Computed values

Compound, Space group, System, Method, Remark, Result
CdZn₂O₃, Cc, -, r2SCAN meta-GGA, -, shear modulus 30.2 GPa; Young's modulus (Y) 84.4 GPa; Poisson's ratio (μ) 0.39; mass density 6.15 g/cc; bulk modulus under hydrostatic loading 133 GPa; universal anisotropy index A^U 2.3
Sc₃Ag₄, I4/mmm, -, r2SCAN meta-GGA, -, g(E_F) 0.43 per eV per atom
KBaBiHgO₆, F-43m, -, "r2SCAN, from the Fermi surface", -, average plasma frequency 3.05 eV
Ti₃CoC, Cmcm, -, r2SCAN meta-GGA, -, Ti 3d PDOS per atom integrated over occupied states 2.8; centroid of the occupied Ti 3d PDOS (E_F = 0) -1.85 eV; Co 3d PDOS per atom integrated over occupied states 7.8; centroid of the occupied Co 3d PDOS (E_F = 0) -2.04 eV; C 2p PDOS per atom integrated over occupied states 3.4; centroid of the occupied C 2p PDOS (E_F = 0) -3.24 eV
ordered CaSe₀.₇₅S₀.₂₅, P4/mmm, -, r2SCAN+rVV10 shifted to the HSE06 gap, -, n_∞ 2.22; electronic dielectric constant 4.94; refractive index at 589 nm 2.32; long-wavelength birefringence 0.001; optical anisotropy Δn (589 nm) 0.002; Abbe number (ν_d) 16
TbOsGa₃, Pm-3m, -, r2SCAN meta-GGA, -, plasma frequency 3.43 eV; √⟨v_F²⟩ 4.34 ×10⁵ m/s; product of resistivity and mean free path 21.2 ×10⁻¹⁶ Ω m²
SrNi₃Sn₂, P6₃/mmc, -, HSE06 hybrid DFT, -, computed E_g 0.00 eV
MnAlSn, Pnma, +0.8% biaxial strain in the (001) plane, r2SCAN meta-GGA, -, elastic strain energy 1.067 meV atom⁻¹; average in-plane stress (tensile positive) 1.386 GPa
Cu₃Ti₂Ta₂O₁₂, C2/m, -, r2SCAN+U, -, titanium electric field gradient (V_zz) -1.25 ×10²¹ V/m²; electric field gradient asymmetry η at the titanium nucleus 0.74; Ti NQCC (absolute value) 7.47 MHz; Ti NQR frequency ν_NQR (highest line) 1.51 MHz; tantalum electric field gradient (V_zz) -7.30 ×10²¹ V/m²; electric field gradient asymmetry η at the tantalum nucleus 0.97
Zr₄Ru₇Ge₆, Im-3m, -, HISS, -, average DOS within approximately ±0.4 eV of the Fermi level 0.119 states/eV per atom
Hf(S₁₋ₓTeₓ)₂ (x = 0.7595), P-3m1, randomly substituted solid solution, r2SCAN+rVV10, -, V/N 29.4 A^3/atom
TiBi₂, Fddd, isolated Sn solute atom, r2SCAN meta-GGA, it replaces Bi, ΔH_soln (at solute saturation) 0.06 eV; solute-induced volume change -4.1 Å³ per solute atom